| Formula | Symmetry | Theory | Linear specific heat coefficient γ [mJ/(mol K²)] |
|---|---|---|---|
| Ta5Ru intermetallic | No. 65 | PBEsol+DMFT | 10.800 |
| niobium germanium carbide MAX phase (Nb2GeC) | No. 194 | PBEsol+DMFT | 3.744 |